At the r2SCAN meta-GGA level, Zn12Mn [Im-3] shows a density of states within about 0.4 eV of the Fermi level of 0.355 states/eV per atom, a spin polarisation near the Fermi level of -9.72 % and a largest spin moment on one atom of 3.559 μB.
According to HSE06 hybrid DFT, W3Ta2Si10 [C2/m] has a density of states within about 0.4 eV of the Fermi level of 0.188 states/eV per atom.
At the HISS level, cadmium replacing gold (CdAu) in Ga3AuLa3Ge2 [P31m] (1 in 6) shows a density of states within about 0.4 eV of the Fermi level of 0.347 states/eV per atom.
According to DFT-LDA, V2S5 [P21/m] has a density of states within about 0.4 eV of the Fermi level of 0.242 states/eV per atom.
At the HSE06 hybrid DFT level, silver replacing palladium (AgPd) (14-fold site) in Pd5Mg2P2 [P4/mmm] (1 in 20) shows a density of states within about 0.4 eV of the Fermi level of 0.177 states/eV per atom.
At the r2SCAN meta-GGA level, NpH3 [P-3m1] (+3.6% biaxial strain in the (0001) plane) shows a density of states within about 0.4 eV of the Fermi level of 0.545 states/eV per atom, an energy relative to the unstrained cell of 17.13 meV/atom and a mean in-plane stress, positive in tension of 6.588 GPa.
According to DFT (PBEsol), Co substituting for Pt in PtCu3 [Pm-3m] (1 in 8) has a density of states within about 0.4 eV of the Fermi level of 0.554 states/eV per atom, a spin polarisation near the Fermi level of -21.57 % and a largest spin moment on one atom of 1.574 μB.
According to optB88-vdW, a neutral tin antisite on the palladium site (SnPd) in SnCuPd2 [P4/mmm] (32-atom cell) has a density of states within about 0.4 eV of the Fermi level of 0.441 states/eV per atom.
At the r2SCAN meta-GGA level, NbZrC [P-3m1] (at 10 GPa) shows a density of states within about 0.4 eV of the Fermi level of 0.636 states/eV per atom.
At the BLYP level, Ir substituting for Co in ScHfRuCo [F-43m] (1 in 8) shows a density of states within about 0.4 eV of the Fermi level of 0.463 states/eV per atom, a spin polarisation near the Fermi level of 11.61 % and a largest spin moment on one atom of 0.448 μB.
At the r2SCAN meta-GGA level, silver replacing copper (AgCu) in Cu6LuO8 [Fm-3m] (8.33% Ag) shows a density of states within about 0.4 eV of the Fermi level of 0.428 states/eV per atom.
According to LAK, AuMg2Sr [Cmcm] has a density of states within about 0.4 eV of the Fermi level of 0.491 states/eV per atom.
According to HSE06 hybrid DFT, Mg2Cd2CoCu3 [P4/mmm] (2 + 2 superlattice) has a density of states within about 0.4 eV of the Fermi level of 0.261 states/eV per atom and a spin polarisation near the Fermi level of -8.37 %.
At the r2SCAN meta-GGA level, a neutral Ni vacancy in IrNiGe2Si2 [R-3m] (24-atom cell) shows a density of states within about 0.4 eV of the Fermi level of 0.277 states/eV per atom.
At the SG4 level, Au3Ag4Cu2Sn3 [P3m1] shows a density of states within about 0.4 eV of the Fermi level of 0.349 states/eV per atom.
According to DFT (PBEsol), a neutral missing germanium atom (VGe) (next to 6 Ge, 2 Nb, 3 Si and 3 Ti) in TiSiNbGe3 [C2] (36-atom cell) has a density of states within about 0.4 eV of the Fermi level of 0.351 states/eV per atom.
At the DFT (PBEsol) level, a neutral Ir-on-Ca antisite (8-fold site) in Ca2Ir2GaSi [P4mm] (24-atom cell) shows a density of states within about 0.4 eV of the Fermi level of 0.399 states/eV per atom.
According to DFT-LDA, tetragonal Cr2B has a density of states within about 0.4 eV of the Fermi level of 0.841 states/eV per atom.
According to rVV10, Ge2Cu3ZnO6 [P4mm] has a density of states within about 0.4 eV of the Fermi level of 0.344 states/eV per atom and a spin polarisation near the Fermi level of -5.18 %.
At the BEEF-vdW level, TaTe2 [P-6m2] shows a density of states within about 0.4 eV of the Fermi level of 0.724 states/eV per atom.
According to HISS, molybdenum replacing vanadium (Mo_V) (8-fold site) in Ru5V3 [Pbam] (1 in 12) has a density of states within about 0.4 eV of the Fermi level of 0.263 states/eV per atom.
According to DFT-LDA, a neutral Ca vacancy in Ca2Pt3Cu [R-3m] (24-atom cell) has a density of states within about 0.4 eV of the Fermi level of 0.489 states/eV per atom.
At the rVV10 level, lead replacing titanium (PbTi) in MoWTi2Se8 [Imm2] (1 in 4) shows a density of states within about 0.4 eV of the Fermi level of 0.388 states/eV per atom.
At the r2SCAN meta-GGA level, manganese replacing copper (MnCu) in Al2CuNiPt2Ti2 [P-4m2] (1 in 4) shows a density of states within about 0.4 eV of the Fermi level of 0.521 states/eV per atom.
According to DFT (PBEsol), gallium replacing germanium (GaGe) in Mn2TaGe [P4/mmm] (25% Ga) has a density of states within about 0.4 eV of the Fermi level of 0.785 states/eV per atom, a spin polarisation near the Fermi level of -54.97 %, a net spin moment of the cell of 4.842 μB and a largest spin moment on one atom of 0.717 μB.
At the DFT (PBEsol) level, FeIr7 [Fm-3m] shows a density of states within about 0.4 eV of the Fermi level of 0.961 states/eV per atom and a largest spin moment on one atom of 2.624 μB.
According to HSE06 hybrid DFT, a neutral missing molybdenum atom (VMo) (site 2 of 2) in Mo2TiSi2C5 [R3m] (40-atom cell) has a density of states within about 0.4 eV of the Fermi level of 0.226 states/eV per atom.
At the N12 level, Sn3Cu2Au [P-3m1] shows a density of states within about 0.4 eV of the Fermi level of 0.328 states/eV per atom.
At the optB88-vdW level, Sn2Nb [Fddd] shows a density of states within about 0.4 eV of the Fermi level of 0.544 states/eV per atom.
At the rev-vdW-DF2 level, scandium replacing hafnium (ScHf) in Hf2Ge [I4/mcm] (1 in 16) shows a density of states within about 0.4 eV of the Fermi level of 0.486 states/eV per atom.
At the r2SCAN meta-GGA level, Ga2Ag3Ca [P6/mmm] shows a density of states within about 0.4 eV of the Fermi level of 0.372 states/eV per atom.
At the DFT (PBEsol) level, S substituting for N (site 5 of 5) in V2W4CN5 [P3m1] (20% S) shows a density of states within about 0.4 eV of the Fermi level of 0.360 states/eV per atom.